DFT results

Compound, Space group, Case, Method, Remark, Result, experimental value
monoclinic Li5SbO5, C2/m, in the unit cell of Li5BiO5, PBEsol, -, electron band mass 0.52 m0, -
Mg4Pd5Sb4, R3m, -, r²SCAN, -, density of states at the Fermi energy including spin-orbit interaction 0.37 per eV per atom, -
rhombohedral Mg3TeO6, R-3, "Mg_Te + Te_Mg antisite pair, charge: 0", r²SCAN, -, defect formation energy E_form of a closely spaced antisite pair 5.59 eV, -
NbW2MoB4, Amm2, -, r²SCAN, -, density of states at the Fermi energy including spin-orbit interaction 0.34 per eV per atom, -
orthorhombic In2VBr5, Fmm2, -, r2SCAN+U+rVV10, -, V/N 34.6 Å³ per atom, -
hexagonal YRh2Ga3, P6/mmm, -, r²SCAN, -, DOS at the Fermi level 0.57 per eV per atom, -
Ca6Mg2N, Fm-3m, -, r²SCAN, -, CIE L* 78; a* coordinate in CIELAB color space 1; b* value 5; CIELAB chroma C* 5, -
orthorhombic CsNiTiOF5, Imma, -, r2SCAN+U, -, V/N 15.3 Å³ per atom, -
monoclinic Ba2NiGe2P5, C2/m, -, "the learned potential PET-OMATPES, at its own relaxed structure and not DFT's", -, V0 (MLIP-relaxed structure) 22.40 Å³ per atom; MLFF-predicted E_form after MLFF relaxation -0.552 eV/atom; energy relative to competing phases from a machine-learning potential at its own optimized geometries 193 meV/atom, -
orthorhombic CaIrIn2Ga2, Pmma, -, r²SCAN, -, average interband dielectric loss factor ε″ over the 800–2500 nm band 18, -
monoclinic KIn2F8, C2/m, -, r²SCAN, -, net magnetization 0.081 T, -
tetragonal Bi2Cu2ScO4Se2, I4/mmm, -, r2SCAN+rVV10, -, hyperbolic bandwidth 0.43 eV; average interband dielectric loss factor ε″ over the 800–2500 nm band 5.4, -
monoclinic MoO2Br2, Cc, p-type transport, r2SCAN with spin–orbit coupling, "The undoped crystal's own electrons and holes change the coefficient by 10 μV/K or more up to 10¹⁸ per cm³ at 900 K, and the second set's often at heavier doping and lower temperature too. Those values hang on the gap, and on giving electrons and holes the same relaxation time. r2SCAN usually makes a gap too narrow. HSE06 gives these bands a gap of 1.98 eV", "S (300 K, doping 1e+18 cm⁻³) 589 μV/K; S (300 K, doping 1e+19 cm⁻³) 393 μV/K; S (300 K, doping 1e+20 cm⁻³) 213 μV/K; S (300 K, doping 1e+21 cm⁻³) 91 μV/K", -
"La5Si3/Si(100) stack, with Be segregated at the interface", -, -, r²SCAN, -, specific interfacial energy 0.17 J/m2, -
B2 RhAl, Pm-3m, -, r²SCAN, -, real dielectric function ε1(633 nm) 1.0; absorptive part ε2 of the complex permittivity for 633 nm light 14, -
trigonal ScNi2P2, P-3m1, -, M06-SX, -, D(E) averaged from about 0.2 eV below to about 0.2 eV above EF 0.391 states/eV per atom, -
monoclinic ordered In0.5Ga0.25Al0.25P, Pc, "neutral In_Al, 32 atoms/cell", PBE0, -, calculated largest spacing between adjacent energy levels near the Fermi level 2.607 eV; calculated occupied-unoccupied gap 2.607 eV, "undoped In0.5Ga0.25Al0.25P (alloy, F-43m): band gap = 2.25 eV (disordered alloy, at direct-indirect crossover composition)"
orthorhombic Ca2Pd3, Immm, -, r²SCAN, -, DOS at the Fermi level 0.31 per eV per atom, -
rhombohedral Zr5C, R-3m, -, PET-OMAD-S (machine-learned potential), -, softest optical mode frequency at q = 0 (negative if unstable) 17.65 cm-1, -
monoclinic Cu2Mg2(PO4)2(OH)2·5H2O, C2/c, -, r2SCAN+rVV10, -, hole effective density of states (Nv) at 300 K 1.1e+21 cm^-3; VB1–VB2 splitting in the spin channel of the VBM 0.00 eV, -
tetragonal ordered LaMg0.5Zn0.5, P4/mmm, -, r²SCAN, -, formation enthalpy -0.23 eV/atom, -
triclinic C10H7BrClNO, P-1, -, r2SCAN+rVV10, -, N 2p orbital occupancy per atom 3.5; mean energy of the filled nitrogen 2p states measured from the valence band edge -3.56 eV; Br 4p orbital occupancy per atom 5.1; mean energy of the filled bromine 4p states measured from the valence band edge -2.16 eV; Cl 3p orbital occupancy per atom 5.1; mean energy of the filled chlorine 3p states measured from the valence band edge -3.44 eV, -
triclinic SrCaBiCmO6, P-1, -, r²SCAN, -, electron effective mass at 17° from the b axis 0.51 m0; electron m* at 11° relative to [10−1] 0.64 m0; electron m* at 20° relative to [101] 0.70 m0, -
hexagonal SrCuSb, P-6m2, -, HSE06, -, bandgap calculated with spin–orbit coupling (SOC) 0.00 eV, -
Y6MgSi2S14, P3, -, r²SCAN, -, magnetic moment per atom 0.00 μB per atom, -
Ba2CoO4, Pnma, -, r2SCAN+U, -, Ba 5p orbital occupancy per atom 5.9; mean energy of the filled barium 5p states measured from the valence band edge -10.89 eV; Co 3d orbital occupancy per atom 6.7; mean energy of the filled cobalt 3d states measured from the valence band edge -4.92 eV; O 2p orbital occupancy per atom 5.2; mean energy of the filled oxygen 2p states measured from the valence band edge -1.88 eV, -
monoclinic C8H6N2S6, P21/c, external pressure of 0.5 GPa, mTASK, -, calculated energy band gap 1.01 eV, -
orthorhombic Fe5Pd6Pt, Immm, -, r²SCAN, -, magnetic moment per atom 1.54 μB per atom, -
monoclinic RbIF4, C2/c, -, HSE06, -, calculated minimum direct band gap 4.82 eV; bandgap calculated with spin–orbit coupling (SOC) 4.60 eV; calculated Eg^dir (with SOC) 4.74 eV, -
Y2S3, Pnma, "Fe on Y's site, site 4c at 0.01 0.25 0.19, in the growth that favours it most", r2SCAN with HSE06 band edges, -, formation energy in the +3 charge state with the Fermi level at the valence band maximum 1.11 eV; formation energy in the +2 charge state with the Fermi level at the valence band maximum 1.10 eV; formation energy in the +1 charge state with the Fermi level at the valence band maximum 1.71 eV; formation energy in the 0 charge state with the Fermi level at the valence band maximum 1.58 eV; formation energy in the -1 charge state with the Fermi level at the valence band maximum 2.53 eV; formation energy in the -2 charge state with the Fermi level at the valence band maximum 4.64 eV, -
tetragonal TiGeO4, I-4m2, -, r²SCAN, -, average partial charge on titanium by Bader partitioning 2.36 e; average partial charge on germanium by Bader partitioning 2.59 e; average partial charge on oxygen by Bader partitioning -1.24 e, -
rhombohedral LaYTe2, R3m, -, r2SCAN+rVV10, -, elastic stiffness constant C11 92.2 GPa; elastic stiffness constant C12 36.6 GPa; elastic stiffness constant C13 52.1 GPa; elastic stiffness constant C33 100 GPa; elastic stiffness constant C44 51.8 GPa; elastic stiffness constant C14 -10.1 GPa, -